Computed values

| formula | space group | system | functional | remark | result |
|---|---|---|---|---|---|
| rutile tin(IV) oxide | - | titanium substituting for tin (Ti$_{\mathrm{Sn}}$) | r2SCAN with HSE06 band edges | - | unpaired electrons (charge +1) 1; unpaired electrons (charge 0) 0.00 |
| columbite-type magnesium metaniobate | - | magnesium monovacancy (V$_{\mathrm{Mg}}$) | r2SCAN with HSE06 band edges | further charges may be stable | unpaired electrons (charge +3) 1; unpaired electrons (charge +2) 2; unpaired electrons (charge +1) 1; unpaired electrons (charge -2) 0.00 |
| feldspar-type SrGa$_{2}$Si$_{2}$O$_{8}$ | - | aluminum substituting for silicon (Al$_{\mathrm{Si}}$), frac. coords [0.14, 0.42, 0.9], Wyckoff symbol 8f | r2SCAN with HSE06 band edges | - | unpaired electrons (charge +1) 0.00; unpaired electrons (charge 0) 1; unpaired electrons (charge -1) 0.00 |
| CdBe$_{2}$Se$_{3}$ | Fdd2, No. 43 | cadmium interstitial (Cd$_{\mathrm{i}}$) | r2SCAN with HSE06 band edges | - | unpaired electrons (charge +2) 0.00; unpaired electrons (charge +1) 1; unpaired electrons (charge 0) 0.00; unpaired electrons (charge -1) 1; unpaired electrons (charge -2) 0.00 |